Calculated properties

Within r²SCAN0, monoclinic Na2In2SiS6 (space group Cc, no. 9) is found to have a volume of the conventional unit cell (44 atoms) of 1100 Å³. orthorhombic NaMgF3 (space group Pnma, no. 62) was studied in r2SCAN, where its conventional cell volume (20 atoms) equals 222.2 Å³. rhombohedral SbAsI6 (space group R3, no. 146) was studied in r²SCAN+rVV10, where its volume of the unit cell (hexagonal axes) equals 939.8 Å³ and its number of formula units Z equals 3. tetragonal RbTl2NpF8 (space group I-4m2, no. 119) was studied in r2SCAN, where its cell volume V (Z = 2) equals 454.8 Å³. Within r2SCAN, tetragonal AgZn (space group P4/mmm, no. 123) is found to have a unit cell volume of 30.97 Å³ and a number of atoms in the cell of 2. tetragonal MgPt6Al (space group P4/mmm, no. 123) was studied in MS2, where its volume of the conventional unit cell (Z = 1) equals 116.9 Å³. Within rev-vdW-DF2, monoclinic ZrTiSe4 (space group P2/m, no. 10) is found to have a volume of the unit cell of 139.5 Å³ and a number of atoms in the cell of 6. tetragonal Pd8In (space group I4/mmm, no. 139) was studied in r2SCAN, where its unit cell volume (Z = 2) equals 276.3 Å³. hexagonal La3MnBi5 (space group P6_3/mcm, no. 193) was studied in PBE, where its conventional cell volume (Z = 2) equals 545.2 Å³ and its volume per atom equals 30.29 Å³. cubic Ti3NbC (space group Pm-3m, no. 221) was studied in r²SCAN+SOC, where its cell volume V equals 75.22 Å³ and its number of atoms in the cell equals 5. Cr4O7 (space group P-1) was studied in r²SCAN+U, where its conventional cell volume equals 214.1 Å³ and its number of formula units Z equals 2. Within r²SCAN+rVV10, Mo4TcAs4 (space group I4/m) is found to have a unit cell volume of 299.2 Å³ and a number of atoms in the cell of 18. LiSi (space group Immm) was studied in PBE, where its volume of the conventional unit cell (8 atoms) equals 157.8 Å³ and its volume per atom equals 19.72 Å³. Within r2SCAN, monoclinic Sr2Al2SiO7 (space group P2_1, no. 4) is found to have a conventional cell volume (Z = 2) of 323.8 Å³. Within PBEsol, NiFe (space group I41/amd) is found to have a conventional cell volume (8 atoms) of 86.58 Å³. cubic CoScAc2O6 (space group Fm-3m, no. 225) was studied in r²SCAN+U, where its volume of the unit cell (Z = 4) equals 498.0 Å³.